DFT results

Task: estimate the DFT (r2SCAN) result for BaNiRh2 (R-3m).
Answer: small-sphere absorption in water over the 400–700 nm range 16 μm²/μm³ and small-sphere absorption in water over the 700–1350 nm range 2.8 μm²/μm³

Q: What does DFT (r2SCAN) give for Cu3AgAu4 (Pmma)?
A: The small-sphere absorption in water over the 400–700 nm range is 28 μm²/μm³ and the small-sphere absorption in water over the 700–1350 nm range is 1.8 μm²/μm³.

Q: What does DFT (r2SCAN) give for HfPd2Pt (I4/mmm)?
A: The small-sphere absorption in water over the 400–700 nm range is 9.0 μm²/μm³ and the small-sphere absorption in water over the 700–1350 nm range is 5.6 μm²/μm³.

Task: estimate the DFT (r2SCAN) result for InHf5S8 (C2/m).
Answer: small-sphere absorption in water over the 400–700 nm range 15 μm²/μm³ and small-sphere absorption in water over the 700–1350 nm range 11 μm²/μm³

Q: What does DFT (r2SCAN) give for Hf5IrZn4 (P4/mmm)?
A: The small-sphere absorption in water over the 400–700 nm range is 14 μm²/μm³ and the small-sphere absorption in water over the 700–1350 nm range is 4.2 μm²/μm³.

Q: What does DFT (r2SCAN) give for Ca3PdPt8 (R-3m)?
A: The small-sphere absorption in water over the 400–700 nm range is 18 μm²/μm³ and the small-sphere absorption in water over the 700–1350 nm range is 3.9 μm²/μm³.

Task: estimate the DFT (r2SCAN) result for YAg6Sn6 (Immm).
Answer: small-sphere absorption in water over the 400–700 nm range 13 μm²/μm³ and small-sphere absorption in water over the 700–1350 nm range 3.3 μm²/μm³

Q: What does DFT (r2SCAN) give for Y3Ni2Al7 (R-3m)?
A: The small-sphere absorption in water over the 400–700 nm range is 12 μm²/μm³ and the small-sphere absorption in water over the 700–1350 nm range is 6.6 μm²/μm³.

Q: What does DFT (r2SCAN) give for Ni4Pt4Cu (I4/mmm)?
A: The small-sphere absorption in water over the 400–700 nm range is 15 μm²/μm³ and the small-sphere absorption in water over the 700–1350 nm range is 3.3 μm²/μm³.

Task: estimate the DFT (r2SCAN) result for Mg8Pd2Sn (Imm2).
Answer: small-sphere absorption in water over the 400–700 nm range 14 μm²/μm³ and small-sphere absorption in water over the 700–1350 nm range 3.9 μm²/μm³

Q: What does DFT (r2SCAN) give for TiCrGe (I4/mmm)?
A: The small-sphere absorption in water over the 400–700 nm range is 15 μm²/μm³ and the small-sphere absorption in water over the 700–1350 nm range is 4.8 μm²/μm³.

Q: What does DFT (r2SCAN) give for Cu3GeSe3S (Cm)?
A: The small-sphere absorption in water over the 400–700 nm range is 11 μm²/μm³ and the small-sphere absorption in water over the 700–1350 nm range is 13 μm²/μm³.

Q: What does DFT (r2SCAN) give for ZrRuAu2 (P4/mmm)?
A: The small-sphere absorption in water over the 400–700 nm range is 7.1 μm²/μm³ and the small-sphere absorption in water over the 700–1350 nm range is 1.9 μm²/μm³.

Q: What does DFT (r2SCAN) give for Zr3Fe2Co (Cmmm)?
A: The small-sphere absorption in water over the 400–700 nm range is 12 μm²/μm³ and the small-sphere absorption in water over the 700–1350 nm range is 5.9 μm²/μm³.

Task: estimate the DFT (r2SCAN) result for Zr4Ru5Sn (P4/mmm).
Answer: small-sphere absorption in water over the 400–700 nm range 9.1 μm²/μm³ and small-sphere absorption in water over the 700–1350 nm range 4.1 μm²/μm³

Task: estimate the DFT (r2SCAN) result for Ti3Co4In (P4/mmm).
Answer: small-sphere absorption in water over the 400–700 nm range 8.3 μm²/μm³ and small-sphere absorption in water over the 700–1350 nm range 3.3 μm²/μm³

Task: estimate the DFT (r2SCAN) result for La2Au2Zn15 (R-3m).
Answer: small-sphere absorption in water over the 400–700 nm range 14 μm²/μm³ and small-sphere absorption in water over the 700–1350 nm range 3.6 μm²/μm³

Task: estimate the DFT (r2SCAN) result for MoGaAl (P-1).
Answer: small-sphere absorption in water over the 400–700 nm range 10 μm²/μm³ and small-sphere absorption in water over the 700–1350 nm range 3.8 μm²/μm³

Q: What does DFT (r2SCAN) give for Ca4Au3Bi (I4/mmm)?
A: The small-sphere absorption in water over the 400–700 nm range is 31 μm²/μm³ and the small-sphere absorption in water over the 700–1350 nm range is 5.1 μm²/μm³.

Task: estimate the DFT (r2SCAN) result for Ba2Ir2Ga2B (C2/m).
Answer: small-sphere absorption in water over the 400–700 nm range 17 μm²/μm³ and small-sphere absorption in water over the 700–1350 nm range 8.0 μm²/μm³

Q: What does DFT (r2SCAN) give for Al2SiO (I-42d)?
A: The small-sphere absorption in water over the 400–700 nm range is 11 μm²/μm³ and the small-sphere absorption in water over the 700–1350 nm range is 1.7 μm²/μm³.

Task: estimate the DFT (r2SCAN) result for Y3Pt4In2 (C2/m).
Answer: small-sphere absorption in water over the 400–700 nm range 23 μm²/μm³ and small-sphere absorption in water over the 700–1350 nm range 5.5 μm²/μm³

Task: estimate the DFT (r2SCAN) result for AgAu4ZnAl2 (R-3m).
Answer: small-sphere absorption in water over the 400–700 nm range 12 μm²/μm³ and small-sphere absorption in water over the 700–1350 nm range 3.2 μm²/μm³

Task: estimate the r²SCAN+rVV10 result for Ba2NiP2 (C2/m).
Answer: small-sphere absorption in water over the 400–700 nm range 16 μm²/μm³ and small-sphere absorption in water over the 700–1350 nm range 7.1 μm²/μm³